Calculated properties

MgZn2S2Te (space group Imm2), -0.8% uniaxial strain along [100] by HSE06 hybrid DFT → calculated E_gap 2.02 eV
ε-Au₃In, under biaxial strain of +1.5% in the (001) plane by HSE12s → calculated E_gap 0.00 eV